* Pt2CuAl (P4/mmm): G0W0@r²SCAN G0W0 electron lifetime at 2 eV 13.5 fs, single-shot GW inelastic MFP of excited electrons at 2 eV 14.1 nm, single-shot GW inelastic MFP of excited electrons at 5 eV 3.4 nm, G0W0 hole lifetime at 2 eV 9.0 fs, hole IMFP at 2 eV (G0W0) 1.9 nm
* Au2HgZn2 (I4/mmm): G0W0@r²SCAN G0W0 electron lifetime at 2 eV 16.4 fs, single-shot GW inelastic MFP of excited electrons at 2 eV 19.2 nm, single-shot GW inelastic MFP of excited electrons at 5 eV 4.7 nm, G0W0 hole lifetime at 2 eV 14.8 fs, hole IMFP at 2 eV (G0W0) 15.3 nm